| Formula | Symmetry | Theory | Result |
|---|---|---|---|
| W2MnB2 | P4/mbm | r²SCAN | volume of the conventional unit cell (10 atoms) 106.1 Å³; volume per atom 10.61 Å³ |
| LaNiIr | P-6m2 | r²SCAN | volume of the conventional unit cell (3 atoms) 61.29 Å³; volume per atom 20.43 Å³ |
| Mn5Ga2Si | I4/mmm | r²SCAN | volume of the conventional unit cell (16 atoms) 212.9 Å³ |
| Zn2SSe | P4/nmm | DFT-LDA | volume of the conventional unit cell 133.7 Å³; number of formula units Z 2; volume per atom 16.71 Å³ |
| Zr6GaSi | Pm-3 | HISS | volume of the conventional unit cell (8 atoms) 164.0 Å³; volume per atom 20.50 Å³ |
| RbScRu2O6 | P4/mmm | GGA-PBE | volume of the conventional unit cell 119.4 Å³; number of atoms in the cell 10 |
| CaMgCd2Al2 | P-3m1 | SevenNet-0 (machine-learned potential) | volume of the conventional unit cell 134.4 Å³; number of atoms in the cell 6 |
| K2ClBr | P4mm | DFT-LDA | volume of the conventional unit cell 307.2 Å³; number of formula units Z 3; volume per atom 25.60 Å³ |
| La3ScSe4 | Cmmm | r²SCAN+rVV10 | volume of the conventional unit cell 418.4 Å³; number of atoms in the cell 16 |
| LiScSe2 | P-3m1 | PET-OMAD-S (machine-learned potential) | volume of the conventional unit cell 79.64 Å³; number of atoms in the cell 4 |
| LuAu3Al7 | R-3c | r²SCAN | volume of the conventional unit cell (hexagonal axes, 66 atoms) 1162 Å³ |
| LiCoBr2F | Amm2 | r²SCAN+U | volume of the conventional unit cell (Z = 2) 198.3 Å³ |
| BiMoO4(IO3) | P3 | vdW-DF-cx | volume of the conventional unit cell 155.4 Å³; number of atoms in the cell 10 |
| Li2SrCaH6 | P4/mmm | r²SCAN+rVV10 | volume of the conventional unit cell 101.0 Å³; number of formula units Z 1 |
| LaV3O9 | C2221 | r²SCAN | volume of the conventional unit cell (Z = 4) 840.3 Å³ |
| In4As3Sb | P-43m | DFT-LDA | volume of the conventional unit cell (8 atoms) 229.1 Å³ |